When CuNi7 (space group Fm-3m) is calculated with DFT-PBEsol, the unit cell volume (Z = 4) is 335.2 Å³. We ran DFT (r2SCAN) on cubic MnOs (space group Pm-3m) and found that its unit cell volume (Z = 1) is 26.90 Å³.